According to HISS, Mn4Pd3Pt [P4/mmm] (remark: not the ground state; doubtful) has a spin polarization near EF of -4.45 %.